First-principles data

| Crystal | Symmetry | System | Functional | Remark | ΔE_sub [eV] |
|---|---|---|---|---|---|
| SrCaGe | P31m | Ba substituting for Sr, 1 in 9 | optPBE-vdW | doubtful: it includes the strain energy of another functional's geometry | 0.11 |
| L12 Pt3Ag | Pm-3m | Pd substituting for Pt, 1 in 24 | PET-OMat-S (machine-learned potential) | - | -0.13 |
| UNCl | P4/nmm | La substituting for U, 1 in 8 | DFT-PBEsol | - | -1.57 |
| MnIr3 | I4/mmm | Mg substituting for Mn, 1 in 8 | r²SCAN+rVV10 | - | 0.43 |
| CaGe2PdRu | I-4m2 | Pt incorporated on the Pd sublattice, site fraction 1/5 | DFT-HSE06 | - | -0.35 |
| AsGa8P7 | Fmm2 | Si incorporated on the Ga sublattice (site 4 of 4), site fraction 1/24 | DFT-PBEsol | doubtful | 1.31 |
| AlPt4Sc2Si3 | P-4m2 | Sb incorporated on the Si sublattice (8-fold site), site fraction 1/12 | MS1 | doubtful: it includes the strain energy of another functional's geometry | 0.70 |
| Cd5S3Se2 | C2 | In incorporated on the Cd sublattice (site 1 of 3), site fraction 1/15 | PET-OMat-S+D3(BJ) (machine-learned potential) | - | 0.31 |
| AlGaMg4Pd2 | P-6m2 | In incorporated on the Pd sublattice (next to 3 Al and 8 Mg), site fraction 1/8 | r²SCAN+SOC | doubtful | 2.07 |
| N4Ta2TiZr | Pmm2 | Pb incorporated on the Ti sublattice, site fraction 1/4 | BEEF-vdW | doubtful: it includes the strain energy of another functional's geometry | 6.88 |
| CoRu3V4 | P4/mmm | Mo incorporated on the Ru sublattice (8-fold site), site fraction 1/12 | DFT-PBEsol | - | -0.38 |
| Cd5S3Te2 | R3m | I incorporated on the S sublattice (site 2 of 3), site fraction 1/12 | DFT-r2SCAN | doubtful | 1.06 |
| IrAsTe | P213 | Se substituting for As, 1 in 8 | SevenNet-0 (machine-learned potential) | - | 0.40 |
| Hg3PbTe4 | P-43m | Bi incorporated on the Pb sublattice, site fraction 1/4 | MACE-MPA-0 (machine-learned potential) | - | 0.57 |
| Pt2ScY | P21/m | Ta incorporated on the Y sublattice, site fraction 1/8 | DFT-HSE06 | - | 1.71 |
| CoTa2 | I4/mcm | Cr incorporated on the Co sublattice, site fraction 1/8 | OFR2 | doubtful: it includes the strain energy of another functional's geometry | 1.63 |
| CoGaMo | F-43m | Ni incorporated on the Co sublattice, site fraction 1/8 | DFT-r2SCAN | doubtful | 0.36 |
| MnHfF6 | Fm-3m | Nb substituting for Hf, 1 in 4 | DFT-r2SCAN | doubtful: the run may have ended in a false, metastable or unconverged electronic or spin state | 4.40 |
| Chevrel-phase Mo3Te4 | - | B incorporated on the Te sublattice (3-fold site), site fraction 1/16 | PET-OMAD-S (machine-learned potential) | - | 3.08 |
| Ca2CoCuN2 | Pmmm | Ni substituting for Co, 1 in 4 | optPBE-vdW | doubtful: it includes the strain energy of another functional's geometry | -0.21 |
| CdO2Zn | Cmmm | Sb incorporated on the Cd sublattice, site fraction 1/8 | SevenNet-0 (machine-learned potential) | - | 0.29 |
| Pb4SSeTe2 | R-3m | Cl incorporated on the Se sublattice, site fraction 1/4 | DFT-r2SCAN | doubtful | -0.07 |
| AuIn3Pd5 | P63/mcm | Li incorporated on the Pd sublattice (14-fold site), site fraction 1/20 | r²SCAN+SOC | doubtful: it includes the strain energy of another functional's geometry | -0.14 |
| C4HfZr3 | R-3m | P incorporated on the C sublattice (next to 6 Zr), site fraction 1/16 | DFT-PBEsol | - | 0.05 |